With r²SCAN+rVV10 with HSE06 band edges, we obtain for Fe on Nb's site in Rb2AgNbS4 in Fddd an emission bandwidth at 300 K for electron capture by a center of charge 0 of 0.39 eV.